Simulation summary

We ran optB86b-vdW on TlSbS2 (R-3m) and found that its unit cell volume (hexagonal axes) is 308.4 Å³ and its number of formula units Z is 3.